When K2SrNpSe4 in P2/m, no. 10 is calculated with r²SCAN+rVV10, the n-type DOS effective mass is 11 m0, the conduction-band effective DOS at room temperature is 9.3e+20 cm⁻³, the separation between the lowest conduction band and the next one of the same spin is 0.00 eV, the hole effective mass mp* is 2.3 m0, the hole DOS effective mass is 2.8 m0 and the NV (300 K) is 1.2e+20 cm⁻³.

When amorphous Zr-Ta-Ba-La-O (cation ratio Zr:Ta:Ba:La = 55:30:10:5) is calculated with r²SCAN with HSE06's shift (remark: a learned potential made the glass), the calculated Eg (Tauc) is 4.872 eV and the refractive index at 633 nm is 2.132.

We ran r2SCAN meta-GGA on Ba3Cu2Ga2 in C2/m and found that its modulus of the gallium nuclear quadrupole coupling e²Qq/h is 18.5 MHz and its highest zero-field quadrupole resonance frequency of the Ga nuclei is 9.35 MHz.

When Ag2Ga2GeO6 in C2/m, no. 12 is calculated with r2SCAN meta-GGA, the E above hull is 53 meV/atom, the crystal binding energy relative to isolated atoms is 4.42 eV/atom and the theoretical density is 6.26 g/cm³.

When Cs2Te2 in Pbam, no. 55 is calculated with HSE06 with spin–orbit coupling, the undoped a-axis Seebeck coefficient at 900 K is -436 μV K⁻¹, the thermoelectric power of the undoped crystal parallel to the b axis at 900 K is -797 μV K⁻¹ and the undoped thermopower at 900 K with ∇T along c is 636 μV K⁻¹.

When an YNiSb(110)/ErAuSn(110) stack is calculated with r²SCAN+rVV10 with HSE06 band edges (remark: 4f levels left out), the valence band offset ΔEv (positive if lower in ErAuSn) is -0.590 eV and the conduction band offset ΔEc (positive if lower in ErAuSn) is -0.216 eV.

We ran DFT (PBEsol) on Cs2MgI3Cl in Immm, no. 71 and found that its average electron effective mass is 0.41 m0.

We ran r2SCAN meta-GGA on half-Heusler MgCuBi and found that its orientation-averaged linear expansion coefficient α(300 K) is 17.6 10⁻⁶/K, its average linear CTE (300–1000 K) is 18.3 10⁻⁶/K, its fully quasi-harmonic thermal expansion coefficient at room temperature is 19.5 10⁻⁶/K, its electronic contribution to the thermal expansion coefficient is 0.1 10⁻⁶/K, its average Gruneisen parameter at room temperature is 1.79 and its isochoric temperature derivative of pressure at room temperature is 3.3 MPa/K.

When LaRh2IrB in P4/mmm is calculated with r2SCAN meta-GGA, the ε2^inter(0.5 eV) is 18, the ε2^inter(0.75 eV) is 12, the ε2^inter(1 eV) is 8.4, the ε2^inter(1.25 eV) is 16, the ε2^inter(1.5 eV) is 26 and the ε2^inter(2 eV) is 21.

When YIrSi in Pnma, no. 62 is calculated with r2SCAN meta-GGA, the phonon cutoff frequency is 378 cm^-1, the mean phonon frequency is 191 cm^-1, the Debye temperature θD from the average phonon frequency is 366 K, the largest gap in the phonon spectrum is 56 cm^-1, the ZPE is 35.4 meV/atom and the specific heat at constant volume at 298 K is 0.222 J/(g K).

We ran r²SCAN+U on BaLaV2O6 in I-4m2, no. 119 and found that its volume is 12.1 A^3/atom.

When Bi vacancy in BiBO3 in P21/c is calculated with r²SCAN with HSE06 band edges, the unpaired electron count at charge -2 is 1 and the unpaired electron count at charge -3 is 0.00.

We ran PET-OMat-S (machine-learned potential) on ZrSn2 in I41/amd, no. 141 and found that its lowest ω_opt(Γ) (< 0 if imaginary) is 34.47 cm^-1.

When a neutral Sn-on-Ir antisite in Sc3Ir2Sn in P4/mmm (24-atom cell) is calculated with r2SCAN meta-GGA, the density of electronic states g(E) within roughly 0.4 eV on either side of the Fermi level is 0.409 states/eV per atom.

We ran r²SCAN+U on Cs2NiIrO6 in P-3m1, no. 164 and found that its magnitude of the Ir spin magnetic moment with spin-orbit coupling is 1.02 μB and its magnitude of the O spin magnetic moment with spin-orbit coupling is 0.22 μB.

We ran r²SCAN shifted to the HSE06 gap on KCu7S4 in P1, no. 1 and found that its calculated excess of the optical onset over the energy gap is 0.04 eV, its direct absorption edge (α = 10 μm⁻¹) is 2.45 eV, its α_dir(589 nm) is 5.1 per μm and its η_max of an ideal 0.5 μm thick solar cell (direct transitions only) is 30.6 %.

When AgTcH2Cl8 in P-1 is calculated with HSE06 hybrid DFT, the calculated smallest direct gap is 1.05 eV.

When CaCu2(P2O7)2 in P-1, no. 2 is calculated with r²SCAN shifted to the HSE06 gap, the static index of refraction (electronic only) is 1.99, the ε∞ is 3.97, the refractive index at 589 nm is 2.37, the Δn(λ → ∞) is 0.400, the Δn(589 nm) is 0.757 and the direct absorption edge (α = 1 μm⁻¹) is 2.24 eV.

We ran r2SCAN meta-GGA on LaCu3P2 in C2/m, no. 12 and found that its Vzz(La) is 6.08 ×10²¹ V/m², its electric field gradient asymmetry η at the lanthanum nucleus is 0.34, its modulus of the lanthanum nuclear quadrupole coupling e²Qq/h is 30.3 MHz and its highest zero-field quadrupole resonance frequency of the La nuclei is 6.42 MHz.

When Ta2RhB2 in P4/mbm, no. 127 is calculated with r2SCAN meta-GGA, the volume-specific absorption cross-section σ_abs/V of a small sphere in H₂O (400–700 nm) is 11 μm²/μm³ and the volume-specific absorption cross-section σ_abs/V of a small sphere in H₂O (700–1350 nm) is 5.0 μm²/μm³.

We ran r2SCAN meta-GGA on Sr2CoGaN in P4/mmm, no. 123 and found that its ε2^inter(3 eV) is 7.0 and its ε2^inter(5 eV) is 3.9.

We ran HSE06 hybrid DFT on CuBSSe in Cc, no. 9 (ε_biax = +1.6% in the (100) plane, all other strains zero) and found that its strong optical absorption onset E_onset at 10 μm⁻¹ is 3.820 eV, its reflectivity at 589 nm is 21.73 %, its refractive index at 589 nm is 2.747, its optical extinction coefficient at a wavelength of 589 nm is 0.000, its refractive index at 193 nm is 2.267 and its optical extinction coefficient at a wavelength of 193 nm is 1.710.

When Sc4W2Sn3C3 in C2/c, no. 15 is calculated with r2SCAN meta-GGA, the ρλ along the worst axis is 58.7 ×10⁻¹⁶ Ω m².

We ran r²SCAN+U on RaMn2O4 in P21/m, no. 11 and found that its average electron effective mass is 2.40 m0.